Au2InAsSe4 [I-4, #82]
functional: MN15-L
electron effective mass: 0.26 m_e

Cs5AgCl4 [I4/mmm, #139]
functional: r2SCAN-L
electron effective mass: 0.42 m_e

K2Ag2US4 [C2/m, #12]
functional: r2SCAN
electron effective mass: 3.60 m_e

GdYO2Te [I4mm, #107]
functional: r2SCAN
electron effective mass: 1.80 m_e

Dy4B4O11F2 [C2/c, #15]
functional: r2SCAN
electron effective mass: 2.50 m_e

MgGeO2 [P63mc]
functional: r2SCAN+rVV10
electron effective mass: 0.55 m_e

NaFeNbSe3 [P21/m, #11]
functional: r2SCAN
electron effective mass: 0.70 m_e

NbS2IBr [P-1]
functional: r2SCAN+D3(BJ)
electron effective mass: 1.12 m_e

BiInSn2Se5 [Cmc21]
functional: r2SCAN+rVV10
electron effective mass: 0.34 m_e

RaB12H12 [P31c, #159]
functional: r2SCAN
electron effective mass: 0.59 m_e

Gd3ReO7 [Cmcm, #63]
functional: r2SCAN
electron effective mass: 4.80 m_e

NaCdPSe4 [I-4, #82]
functional: r2SCAN+rVV10
electron effective mass: 1.70 m_e

C10H10N2S6 [P-1, #2]
functional: r2SCAN+rVV10
electron effective mass: 1.90 m_e

SrLa2SnO6 [P21/c, #14]
functional: PBEsol
electron effective mass: 0.51 m_e

Ac2GeAt2 [R-3m, #166]
functional: r2SCAN+rVV10
electron effective mass: 0.47 m_e

CsSiBO4 [Pna21]
functional: r2SCAN
electron effective mass: 0.50 m_e

VNICl3 [P-1, #2]
functional: r2SCAN+U+rVV10
electron effective mass: 27.00 m_e

Mg3SnSi2O8 [C2/m, #12], (100)-plane biaxial strain: +2%, cell clamped out of plane
functional: PBEsol
electron effective mass: 2.42 m_e

Ba5In4Te4Se7 [Imm2, #44]
functional: r2SCAN+rVV10
electron effective mass: 0.24 m_e

CsKNaF3 [P21/m, #11]
functional: r2SCAN
electron effective mass: 0.52 m_e

Na3Dy2HoS6 [C2/m]
functional: r2SCAN
electron effective mass: 0.54 m_e

Au2CuPSe4 [I-4]
functional: HSE06
electron effective mass: 0.07 m_e

MgMnP2O7 [P-1, #2]
functional: r2SCAN+U
electron effective mass: 0.53 m_e

C34H22S4 [C2/m]
functional: r2SCAN+rVV10
electron effective mass: 3.20 m_e